formula & symmetry & method & remark & result \\
\hline
Rb5ZnGeBr3 & P4/mmm & r2SCAN meta-GGA & - & net moment 0.00 μB/formula unit \\
TaCrN2 & No. 156 & optB86b-vdW & another spin order may be lower & total magnetic moment 1.40 μB per formula unit \\
Na2CuBe3P3 & No. 186 & r2SCAN+rVV10 & - & magnetic moment per formula unit 0.00 μB \\
KNb3O7 & No. 47 & DFT (PBEsol) & - & magnetic moment 0.00 μB/formula unit \\
NaSi2N3 & No. 144 & r2SCAN meta-GGA & - & total magnetization 0.00 μB per formula unit \\
AlV(P2O7)2 & No. 4 & PBE0 & - & magnetic moment 0.00 μB per formula unit \\
Fe3PdNi12 & No. 123 & r2SCAN meta-GGA & - & total magnetic moment per formula unit 18.02 μB \\
Ni2Co3 & No. 139 & MS1 & another spin order may be lower & total magnetization 6.79 μB per formula unit \\
Th(SO4)(SeO3) & No. 31 & r2SCAN meta-GGA & - & total spin moment per formula unit 0.00 μB \\
Ti2SnO6 & No. 162 & r2SCAN+U+rVV10 & - & total spin moment 0.00 μB/formula unit \\
AlBO3 & Pbca & r2SCAN meta-GGA & - & magnetic moment 0.00 μB/formula unit \\
Hg2TeO5 & No. 33 & r2SCAN+rVV10 & - & total magnetic moment 0.00 μB per formula unit \\
PaOI3 & No. 62 & r2SCAN+rVV10 & - & net moment 0.00 μB/formula unit \\
KLiTe2 & No. 5 & r2SCAN+rVV10 & - & total spin moment 0.00 μB per formula unit \\
Sn3Ta7O20 & Cc & r2SCAN meta-GGA & the magnetic order is undecided & magnetic moment per formula unit 0.96 μB \\
Ta7Co & No. 139 & vdW-DF2 & - & magnetic moment 0.41 μB/formula unit \\
BaGeF6 & No. 166 & r2SCAN+rVV10 & - & total spin moment per formula unit 0.00 μB \\
HfGe2N4 & No. 55 & r2SCAN meta-GGA & - & net magnetic moment 0.00 μB per formula unit \\
Ba2S2O7 & No. 6 & r2SCANh & - & magnetic moment 0.00 μB/formula unit \\
MnPdS2 & No. 166 & MVS & other calculations of this phase find no net moment & total spin moment per formula unit 2.95 μB \\
SrTe3O8 & No. 84 & r2SCAN+rVV10 & - & total magnetic moment 0.00 μB/formula unit \\
NaDyTi2O6 & No. 146 & DFT (PBEsol) & 4f moments left out & total magnetization 0.00 μB per formula unit \\
Tm4IrHg3 & No. 229 & r2SCAN meta-GGA & 4f moments left out & total spin moment per formula unit 0.00 μB \\
YFe3RhAs12 & No. 148 & r2SCAN meta-GGA & - & net magnetic moment 0.00 μB per formula unit \\
Zn3GaO3N & No. 156 & r2SCAN meta-GGA & - & total magnetization 0.00 μB per formula unit \\
Fe4O5 & Cmcm & BLYP & in its own antiferromagnetic order & total magnetic moment per formula unit 0.00 μB \\
shortite Na2Ca2(CO3)3 & - & r2SCAN meta-GGA & - & net moment 0.00 μB/formula unit \\
ZnVO3 & P-1 & vdW-DF-C09 & - & magnetic moment per formula unit 1.0 μB \\
Mg2CrO4Br2 & No. 38 & DFT (PBE) & - & net moment per formula unit 0.00 μB \\
kamiokite (Fe2Mo3O8) & - & vdW-DF-cx & in its own antiferromagnetic order & magnetic moment 0.00 μB per formula unit \\
TiSi5N8 & No. 82 & r2SCAN meta-GGA & - & net moment per formula unit 0.00 μB \\
CaBi2Ta2O9 & No. 36 & r2SCAN+rVV10 & - & magnetic moment 0.00 μB/formula unit \\